Calculated properties

r2SCAN+rVV10 with HSE06 band edges gives a Zn vacancy in Zn3In2Se6 [R3, rhombohedral] (defect formation energy minimized over growth conditions) a defect formation energy at mid-gap of 1.21 eV.